* Hf$_2$Au in contact with Ga$_2$AsP(001): r2SCAN meta-GGA interfacial energy 0.37 J m-2
* RhSi in contact with Si(110), with Te segregation: r2SCAN meta-GGA interfacial energy 1.25 J m-2
* HfGe$_2$ in contact with AlSb(001): r2SCAN meta-GGA interfacial energy 0.832 J m-2
* Mg in contact with GaSb(110): r2SCAN meta-GGA interfacial energy 0.06 J m-2
* NbPd$_3$ in contact with AlN(000-1): r2SCAN meta-GGA interfacial energy 1.98 J m-2
* Tb in contact with ZnSe(110): r2SCAN meta-GGA interfacial energy -2.98 J m-2
* PtTe in contact with O-terminated diamond(100): r2SCAN meta-GGA interfacial energy -0.93 J m-2
* Au in contact with BAs(001): r2SCAN meta-GGA interfacial energy 0.655 J m-2
* LaNi3 on ZnO(0001): r2SCAN meta-GGA interfacial energy -3.24 J m-2
* Yb$_3$Si$_5$ in contact with ZnO(0001): r2SCAN meta-GGA interfacial energy -2.66 J m-2
* IrSi in contact with GaAs(100): r2SCAN meta-GGA interfacial energy 1.51 J m-2
* PtIn2 on 6H-SiC(000-1): r2SCAN meta-GGA interfacial energy 1.71 J m-2
* Pd$_2$Si in contact with Cd$_2$SeTe(110): r2SCAN meta-GGA interfacial energy 0.85 J m-2
* Cu in contact with CdSe(0001): r2SCAN meta-GGA interfacial energy 0.967 J m-2
* LaGa$_2$ in contact with 6H-SiC(000-1): r2SCAN meta-GGA interfacial energy 1.85 J m-2
* NiSi in contact with Si(100), with Al segregation: r2SCAN meta-GGA interfacial energy 1.26 J m-2
* TaRu in contact with GaSb(100): r2SCAN meta-GGA interfacial energy 0.07 J m-2
* Be in contact with BAs(001): r2SCAN meta-GGA interfacial energy 1.72 J m-2
* Zr$_2$Rh in contact with 3C-SiC(100): r2SCAN meta-GGA interfacial energy 1.31 J m-2
* Ir on CdTe(110): r2SCAN meta-GGA interfacial energy 1.54 J m-2
* ScAg in contact with 6H-SiC(0001): r2SCAN meta-GGA interfacial energy 0.96 J m-2
* Zr5Si3 on ZnO(0001): r2SCAN meta-GGA interfacial energy -3.15 J m-2
* VP$_4$ in contact with In$_2$AsP(001): r2SCAN meta-GGA interfacial energy 0.98 J m-2
* Y$_5$Si$_3$ in contact with 6H-SiC(000-1): r2SCAN meta-GGA interfacial energy 1.48 J m-2
* CuGa$_2$ in contact with SiGe(110): r2SCAN meta-GGA interfacial energy 0.74 J m-2
* TiSi in contact with InGaP$_2$(001): r2SCAN meta-GGA interfacial energy 0.34 J m-2
* ScRh in contact with 4H-SiC(0001): r2SCAN meta-GGA interfacial energy 1.62 J m-2
* Hf$_2$Pd in contact with 6H-SiC(000-1): r2SCAN meta-GGA interfacial energy 1.07 J m-2
* TaV$_2$ in contact with GaN(0001): r2SCAN meta-GGA interfacial energy -0.18 J m-2
* BaSi$_6$ in contact with 6H-SiC(0001): r2SCAN meta-GGA interfacial energy 1.16 J m-2
* HfGe$_2$ in contact with c-BN(001): r2SCAN meta-GGA interfacial energy 1.48 J m-2
* YCu2 on N-terminated diamond(001): r2SCAN meta-GGA interfacial energy 1.59 J m-2